MACE-MPA-0 (machine-learned potential) predicts that HfZr$_2$Ru$_3$ intermetallic (space group P4/mmm) has a unit cell volume (6 atoms) of 104.5 Å³ and a volume per atom of 17.42 Å³.